NbAs in I41md by r2SCAN+rVV10 (remark: only rough, in a semimetal) → plasma frequency anisotropy ω_p,mid/ω_p,max along the principal axes 1
Zr3O in R-3c by r2SCAN → plasma frequency anisotropy ω_p,mid/ω_p,max along the principal axes 0.65, solar absorption efficiency of a flat surface 45 %, T_vis (daylight, 200 nm thick film) 0.00 %, LSPR quality factor −ε′/ε″ (λ = 555 nm) 0.00, R(555 nm) 53 %, reflectance difference between polarizations at 555 nm 9 points